r²SCAN run on Ba3HfO5 (P4/mmm) finished: net magnetic moment = 0.00 μB per formula unit
r2SCAN+rVV10 run on Cu2CrTe4 (P-42m) finished: net magnetic moment = 0.00 μB per formula unit
rSCAN run on CrRh3 (Pm-3m) (remark: other calculations of this phase find no net moment) finished: net magnetic moment = 1.79 μB per formula unit
HSE run on LiAl(SO4)2 (P-4) finished: net magnetic moment = 0.00 μB per formula unit
r²SCAN run on Ag8CrO6 (P63cm) (remark: another spin order may be lower) finished: net magnetic moment = 1.44 μB per formula unit
r²SCAN run on Nb2OsB2 (P4/mnc) finished: net magnetic moment = 0.00 μB per formula unit
r2SCAN+U+rVV10 run on ZnNiSb2O5 (P-1) finished: net magnetic moment = 0.00 μB per formula unit
r2SCAN+rVV10 run on CdZn3S4 (I-42m) finished: net magnetic moment = 0.00 μB per formula unit